Simulation summary

RhPb2 [I4/mcm, #140] | r2SCAN | wavelength (dip in reflectance): 390 nm | reflectance (dip in reflectance): 54 %
AgCu3Ta4O12 [Im-3, #204] | r2SCAN | field gradient's asymmetry (Ta): 0.00 | quadrupole coupling size (Ta): 228 MHz | highest NQR line (Ta): 48.8 MHz | field gradient Vzz (O): -1.86 ×10²¹ V/m² | field gradient's asymmetry (O): 0.43 | quadrupole coupling size (O): 1.15 MHz
Pd8ZnAl2 [C2/m] | r2SCAN | unscreened plasma energy of free electrons: 5.07 eV | least unscreened plasma energy over polarisations: 4.52 eV | plasmonic quality −ε1/ε2 at 633 nm: 0.44 | sunlight absorbed by an opaque piece: 35 % | daylight through a 10 nm film: 27 % | width of hyperbolic range: 0.00 eV
Fr2RbBiCl6 [P21/c] | r²SCAN+rVV10 | electrons per atom (filled shells, Rb 4p): 6.0 | band centre from the valence band top (filled shells, Rb 4p): -8.82 eV | electrons per atom (filled shells, Bi 6s): 2.0 | band centre from the valence band top (filled shells, Bi 6s): -8.59 eV | electrons per atom (filled shells, Bi 6p): 1.8 | electrons per atom (filled shells, Cl 3p): 5.6
C13H15N3O2 [P-1, #2] | r²SCAN+rVV10 | bulk over shear modulus: 2.34 | longitudinal sound speed: 4.08 km/s | transverse sound speed: 2.13 km/s | mean sound speed: 2.38 km/s | Debye temperature: 346 K | minimum lattice thermal conductivity: 1.1 W/(m K)
Hf2S2SeTe [Cm, #8], at a pressure of 1 GPa | HSE06+D3(BJ) (remark: doubtful) | calculated band gap: 0.26 eV
C19H14Cl2N2O [P-1] | HSE06 | calculated least direct gap: 2.60 eV | calculated band gap with spin-orbit coupling: 2.57 eV
Ga5Ge3 [C2] | r2SCAN | density: 5.57 g/cm³ | energy above competing phases: 67 meV/atom | cohesive energy: 3.16 eV/atom | states at Fermi level: 0.22 per eV per atom
ZnC2O4N4H6 [Pc, #7] | r²SCAN+rVV10 | distance to the next valence band: 0.00 eV
Au6GaGe [P-1, #2] | r2SCAN | electrons per atom (filled shells, Ge 4s): 1.8 | band centre from the Fermi level (filled shells, Ge 4s): -8.48 eV | electrons per atom (filled shells, Ge 4p): 2.8 | band centre from the Fermi level (filled shells, Ge 4p): -4.24 eV
ordered TlI0.5Br0.5 [P4/mmm, #123] | r²SCAN+rVV10 | calculated least direct gap: 1.92 eV | calculated band gap with spin-orbit coupling: 1.61 eV
K2BaBe2H8 [R-3m, #166] | r2SCAN | field gradient Vzz (K): 1.32 ×10²¹ V/m² | field gradient's asymmetry (K): 0.00 | quadrupole coupling size (K): 1.93 MHz | highest NQR line (K): 0.965 MHz | field gradient Vzz (Ba): -5.67 ×10²¹ V/m² | field gradient's asymmetry (Ba): 0.00
ScIrTiSi2 [C2/m, #12] | PBEsol | density of states within about 0.2 eV of the Fermi level: 0.469 states/eV per atom
AgCu2GaTe4 [I-42m, #121] | r²SCAN+rVV10 | states at the Fermi level per eV per atom of its element (Ag 4d): 0.25 | states at the Fermi level per eV per atom of its element (Cu 3d): 0.45 | states at the Fermi level per eV per atom of its element (Ga 4s): 0.016 | states at the Fermi level per eV per atom of its element (Ga 4p): 0.089 | states at the Fermi level per eV per atom of its element (Te 5s): 0.012 | states at the Fermi level per eV per atom of its element (Te 5p): 0.85
CaNb2O6 [Pbam], electrons | HSE06 + SOC | Seebeck coefficient at 300 K (doping 1e+18 per cm³): -494 μV/K | Seebeck coefficient at 300 K (doping 1e+19 per cm³): -298 μV/K | Seebeck coefficient at 300 K (doping 1e+20 per cm³): -126 μV/K | Seebeck coefficient at 300 K (doping 1e+21 per cm³): -35 μV/K
Gd3Si2O6Cl5 [C2/m, #12] | r2SCAN | distance to the next valence band of its spin: 0.00 eV
WAl [P63/mmc, #194] | r2SCAN | resistivity times mean free path, ρλ (in the basal plane): 8.026 10⁻¹⁶ Ω m² | resistivity times mean free path, ρλ (along c): 6.972 10⁻¹⁶ Ω m²
Cs3Sr2I2Cl5 [I4/mmm, #139] | r²SCAN+rVV10 | electron mass (in the ab plane): 0.38 m_e | electron mass (along c): 0.39 m_e
Mg2CdZnO4 [I-42m, #121], vacant magnesium site (VMg) | r²SCAN with HSE06 band edges | zero phonon line (electron capture at charge -1): 0.94 eV | relaxation energy (electron capture at charge -1): 0.75 eV | mean phonon energy (electron capture at charge -1): 52 meV | lower bound on the Huang Rhys factor (electron capture at charge -1): 14.3 | classical barrier to nonradiative capture (electron capture at charge -1): 0.01 eV
orthorhombic KCaF3 [Pnma, #62], vacant fluorine site (VF), Wyckoff position 4c at (0.47, 0.25, 0.58) | r²SCAN with HSE06 band edges | emission width at 300 K (hole capture at charge 0): 0.75 eV
ScZn3 [Fm-3m, #225] | r2SCAN | energy of formation: -0.31 eV per atom
Ni2Sn [Fd-3m, #227] | HSE06 | calculated band gap: 0.00 eV
SrF3 [P21/m, #11] | HSE06 | calculated least direct gap: 3.97 eV
HfOSe [P213], temperature: 300 | r2SCAN | lattice thermal conductivity along c at 300 K by the Boltzmann equation in r2SCAN: 7.95 W/(m K)
Cr2Ti4O11 [P-1, #2] | r²SCAN+U | shear modulus: 110 GPa | Young's modulus: 279 GPa | Poisson ratio: 0.27 | density: 4.46 g/cm³ | hydrostatic bulk modulus: 198 GPa | universal anisotropy index: 0.52
Ba2BiTaO6 [C2/m, #12] | r2SCAN | electron mass (at 4° from the normal to the ab plane): 0.42 m_e | electron mass (along b): 0.48 m_e | electron mass (at 4° from a): 1.1 m_e
Cs2SrMnBr6 [P-3m1, #164] | r²SCAN+U+rVV10 | electron density of states mass: 3.4 m_e | effective density of conduction states at 300 K: 1.6e+20 per cm³ | distance to the next conduction band of its spin: 0.19 eV | hole mass: 2.1 m_e | hole density of states mass: 4.8 m_e | effective density of valence states at 300 K: 2.6e+20 per cm³
ordered In0.8Ga0.2As(100) surface [I-4m2, #119], 4.2 Å thick film | HSE06 | mean distance to the nearest neighbour: 2.540 Å | distance between the film's outermost nuclei: 2.789 Å | shortest distance between two atoms: 2.401 Å
LaAg6Ga2 [P4/mmm] | r2SCAN | energy of formation: -0.24 eV per atom
Rh6CuAl5(100) surface [Cmmm, #65] | r2SCAN | work function: 4.77 eV
TaNbN [P-3m1] | rev-vdW-DF2 | density of states within about 0.4 eV of the Fermi level: 0.438 states/eV per atom
melt-quenched amorphous Ta–Ga–Ti–O (12.6 at.% Ta, 12.3 at.% Ga, 8.3 at.% Ti and 66.7 at.% O) | r²SCAN+rVV10 (remark: a learned potential made the glass) | harmonic heat capacity (100 K): 0.164 J/(g K) | harmonic heat capacity (150 K): 0.246 J/(g K) | harmonic heat capacity (200 K): 0.310 J/(g K) | harmonic heat capacity (250 K): 0.359 J/(g K) | harmonic heat capacity (300 K): 0.396 J/(g K) | harmonic heat capacity (400 K): 0.445 J/(g K)